Calculated properties

La6AuS5 (C2/m) was studied in r²SCAN+rVV10, where its mean energy of the filled sulfur 3p states measured from the Fermi level equals -4.47 eV.
Within r²SCAN+rVV10, Ce3TiSb5 (P63/mcm) is found to have a mean energy of the filled antimony 5s states measured from the Fermi level of -9.34 eV, a 5p orbital population per Sb atom (occupied states) of 3.5 and a mean energy of the filled antimony 5p states measured from the Fermi level of -2.61 eV.